Simulation summary

Task: estimate the r²SCAN+rVV10 result for Na₂NpTe₃ (C2/m, No. 12).
Answer: unit cell volume (24 atoms) 762.5 Å³

Task: estimate the r²SCAN+rVV10 result for CdRh₂O₄ (Fd3̄m, No. 227).
Answer: cell volume V (56 atoms) 674.2 Å³

Task: estimate the LDA result for sodium yttrium sulfide (R3̄m, No. 166).
Answer: cell volume V (hexagonal axes) 254.4 Å³, number of formula units Z 3 and volume per atom 21.20 Å³

Task: estimate the PBEsol result for Ti₄W (P2₁/m, No. 11).
Answer: cell volume (10 atoms) 162.5 Å³ and volume per atom 16.25 Å³

Task: estimate the r2SCAN result for BaNiN₃ (C2/m, No. 12).
Answer: volume of the conventional unit cell (Z = 4) 383.6 Å³

Task: estimate the PBE result for CdCuCl₄ (I4̄, No. 82).
Answer: cell volume V (Z = 2) 349.1 Å³

Task: estimate the vdW-DF2 result for BaSrAlNbO₆ (F4̄3m, No. 216).
Answer: unit cell volume (Z = 4) 529.7 Å³ and volume per atom 13.24 Å³

Task: estimate the r2SCAN result for Rb2CdGeTe4 (I-42m).
Answer: cell volume (16 atoms) 580.6 Å³